{"formula": "UOBr3", "sg": "C2/m, No. 12", "xc": "r2SCAN+rVV10", "energy above the ground-state hull [meV/atom]": 0.0, "E_coh per atom [eV per atom]": 4.69, "mass per unit volume [g cm⁻³]": 5.84, "formation energy per atom including spin-orbit coupling [eV per atom]": -2.060, "expt.": "UOBr3 (phase not stated): formation enthalpy -236 kcal/mol (298 K)"}
{"formula": "FePdPt2", "sg": "P4/mmm, No. 123", "xc": "r2SCAN", "CIE 1976 lightness": 86, "a* (CIELAB colour)": 1, "b* value": 2, "CIE 1976 a,b chroma": 2}
{"formula": "KRaVS4", "sg": "P2_1/m, No. 11", "xc": "r2SCAN+rVV10", "energy spacing of the two uppermost valence bands [eV]": 0.03}
{"formula": "WSe2", "sg": "P-6m2, No. 187", "case": "at 2 GPa", "xc": "r2SCAN+D3(BJ)", "m_e* [m_0]": 0.53}
{"formula": "MnTeSe4", "sg": "C2/m, No. 12", "xc": "r2SCAN+rVV10", "remark": "metallic, and in good metals electrons carry most of the heat", "bulk-to-shear modulus ratio": 1.82, "compressional wave velocity [km s⁻¹]": 3.18, "shear wave velocity [km s⁻¹]": 1.79, "v_m [km s⁻¹]": 2.00, "Debye temperature θ_D [K]": 205, "minimum lattice contribution to the thermal conductivity [W/(m·K)]": 0.45}
{"formula": "Ba2PbCeO6", "sg": "P2_1/c, No. 14", "xc": "r2SCAN", "energy above the ground-state hull [meV/atom]": 0.0, "E_coh per atom [eV per atom]": 5.49, "mass per unit volume [g cm⁻³]": 7.25, "formation energy per atom including spin-orbit coupling [eV per atom]": -2.674}
{"formula": "AlGaN2(10-10)/Li interface", "xc": "r2SCAN", "energy per unit interface area [J m-2]": 0.25}
{"formula": "La2Pt4Al3Sn", "sg": "P-4m2", "xc": "r2SCAN", "volume-normalized absorption cross section of a small nanosphere in water (400–700 nm) [μm²/μm³]": 25, "volume-normalized absorption cross section of a small nanosphere in water (700–1350 nm) [μm²/μm³]": 5.7}
{"formula": "Y3Co11B4", "sg": "P6/mmm, No. 191", "xc": "r2SCAN", "magnetic moment at the B site [μB]": -0.03}
{"formula": "(0001) SnVO2 surface", "sg": "R-3m, No. 166", "case": "terminated by half a plane of Sn over O", "xc": "r2SCAN", "local magnetic moment of the topmost V atoms [μB]": 1.41}
{"formula": "LiGd(CN2)2", "sg": "P21/m", "xc": "r2SCAN shifted to the HSE06 gap", "refractive index along the b axis at 589 nm": 1.84, "real part of the refractive index at 589 nm with the electric field 33° off the a axis": 2.10, "principal index of refraction at λ = 589 nm with vibration direction 43° from c": 2.34}
{"formula": "Ni2CuIn", "sg": "P4/mmm", "xc": "PBEsol", "S-wave velocity of the polycrystalline material [km s⁻¹]": 2.727, "Debye temperature derived from elastic moduli [K]": 388.7}
{"formula": "rutile TiO2", "sg": "P4_2/mnm, No. 136", "case": "pair made of interstitial hydrogen and interstitial hydrogen", "xc": "HSE06", "remark": "sensitive to the host's soft mode", "binding energy E_b (Fermi level at the host's own trapped hole's level, positive means attraction) [eV]": 0.01, "binding energy E_b (E_F = E_v + E_g/2, positive means attraction) [eV]": 0.01, "binding energy E_b (Fermi level at the host's own trapped electron's level, positive means attraction) [eV]": 0.03, "binding energy E_b (neutral defects, positive means attraction) [eV]": 0.03}
{"formula": "film of a-Ba2Nd2O5 on 4H-SiC", "xc": "r2SCAN", "remark": "a learned potential made the glass", "density of the dielectric [g cm⁻³]": 5.596, "optical dielectric constant of the insulator": 3.704}
{"formula": "(21-34) Sc3VO6 surface", "sg": "R-3, No. 148", "xc": "r2SCAN+rVV10", "remark": "about 0.5 eV more on a face of like energy", "semilocal electron affinity χ = E_vac − E_C [eV]": 2.74, "surface semi-local DFT ionization potential (IP) [eV]": 3.45}
{"formula": "Cs2PuCl6", "sg": "P-3m1", "xc": "r2SCAN+U", "energy above the ground-state hull [meV/atom]": 0.0, "mass per unit volume [g cm⁻³]": 4.03}